Calculated properties

[r²SCAN] AlAuFe8 (R3m): shear modulus = 56 GPa, Young's modulus = 151 GPa
[r²SCAN+rVV10] La3BaSb3 (R3c): shear modulus = 25 GPa, Young's modulus = 65 GPa